Simulation summary

PtCuOCl2 (C2/c), constrained to the PdPtOCl2 lattice by PBEsol+DMFT => calculated energy band gap 0.0 eV
ZrRbCsCl6 (P-31c) by HSE => calculated energy band gap 5.1 eV